First-principles data

compound  symmetry  theory  volume [Å³ per atom]
TiCuZnIn  F-43m  HSE06 hybrid DFT  15.9
NbRh4Ga3  C2/m  r2SCAN meta-GGA  14.3